hybrid DFT (HSE06) run on SrAu3Al2 in P6/mmm finished: unit cell volume = 122.3 Å³, number of atoms in the cell = 6, volume per atom = 20.39 Å³
rVV10 run on MnGa4 in Im-3m (remark: not the ground state) finished: unit cell volume = 179.2 Å³, number of formula units Z = 2, volume per atom = 17.92 Å³
DFT (PBEsol) run on NW in P6_3/mmc, no. 194 finished: unit cell volume = 80.15 Å³, number of formula units Z = 4
r2SCAN+D3(BJ)-ATM run on Hf2S5Te3Zr2 in Pm, no. 6 finished: unit cell volume = 316.6 Å³, number of atoms in the cell = 12
DFT (r2SCAN) run on Au3Ca2In2Pd in P3m1, no. 156 finished: unit cell volume = 174.5 Å³, number of formula units Z = 1
DFT-LDA run on HfS2SnTe2 in P3m1, no. 156 finished: unit cell volume (Z = 1) = 149.2 Å³, volume per atom = 24.86 Å³
DFT (PBE) run on O2Th in Fm-3m, no. 225 finished: unit cell volume = 177.1 Å³, number of atoms in the cell = 12
vdW-DF2 run on Al3RhSc3Si2 in P-62m, no. 189 finished: unit cell volume = 160.0 Å³, number of formula units Z = 1
SevenNet-0+D3(BJ) (machine-learned potential) run on 8H-SZn finished: unit cell volume = 312.3 Å³, number of formula units Z = 8
DFT (r2SCAN) run on CoFe5Mn6 in Immm, no. 71 finished: unit cell volume (Z = 2) = 322.3 Å³
PBE+D3(BJ) run on SrInGe in Pnma finished: unit cell volume (12 atoms) = 320.4 Å³
DFT (PBE) run on Ni2In-type Co2Ge finished: unit cell volume = 69.37 Å³, number of formula units Z = 2
WC run on MnZn in Pm-3m, no. 221 finished: unit cell volume (2 atoms) = 25.36 Å³
DFT (PBE) run on CuNi in P-6m2, no. 187 finished: unit cell volume = 22.71 Å³, number of atoms in the cell = 2
HSE12+SOC run on Ca2GeHg2Si in P-6m2, no. 187 finished: unit cell volume (6 atoms) = 143.3 Å³
r2SCAN+U+rVV10 run on CrH2O4Rh in Pmc2_1, no. 26 finished: unit cell volume (16 atoms) = 144.6 Å³
DFT (r2SCAN) run on AuSn2 in R-3m, no. 166 finished: unit cell volume (hexagonal axes) = 227.7 Å³, number of atoms in the cell = 9
r2SCAN+D3(BJ)-ATM run on Na2Li2CaBi2 in R-3m finished: unit cell volume (hexagonal axes, Z = 3) = 544.0 Å³, volume per atom = 25.91 Å³
DFT-LDA run on ClO3PbV in Pnma, no. 62 finished: unit cell volume = 355.9 Å³, number of atoms in the cell = 24, volume per atom = 14.83 Å³
r2SCAN-L run on Hf2Cu2GeSiSb2 in P-4m2 finished: unit cell volume = 147.8 Å³, number of formula units Z = 1
rev-vdW-DF2 run on S2Se4SnTi2 in P3m1, no. 156 finished: unit cell volume (9 atoms) = 203.9 Å³
TM run on O3W in P-42_1m, no. 113 finished: unit cell volume = 227.6 Å³, number of atoms in the cell = 16
DFT (PBEsol) run on Au2CuPbSe4 in I-42m, no. 121 finished: unit cell volume = 405.1 Å³, number of atoms in the cell = 16, volume per atom = 25.32 Å³
DFT (r2SCAN) run on H2Li2P2Zn3 in P-3m1, no. 164 finished: unit cell volume = 1243 Å³, number of formula units Z = 8
PET-OMat-S (machine-learned potential) run on Lu3N2 in R-3m, no. 166 finished: unit cell volume (hexagonal axes) = 251.8 Å³, number of formula units Z = 3
r2SCAN+D3(BJ) run on InGaSSe in R3m finished: unit cell volume (hexagonal axes, 12 atoms) = 304.7 Å³
DFT (r2SCAN) run on AcAlPt in P2_13, no. 198 finished: unit cell volume = 307.4 Å³, number of formula units Z = 4, volume per atom = 25.62 Å³
r2SCAN+rVV10 run on Br8CdF32Rb6 in P422, no. 89 finished: unit cell volume (47 atoms) = 862.5 Å³
DFT (PBE) run on Y2Sc3InN6 in Pm finished: unit cell volume = 180.5 Å³, number of formula units Z = 1, volume per atom = 15.04 Å³
rVV10 run on Ga2AlN3 in P3m1 finished: unit cell volume (6 atoms) = 69.47 Å³, volume per atom = 11.58 Å³
hybrid DFT (HSE06) run on Li2MnTeO6 in C2 finished: unit cell volume (Z = 2) = 213.7 Å³
rev-vdW-DF2 run on 2H-CrSe2 finished: unit cell volume = 112.7 Å³, number of formula units Z = 2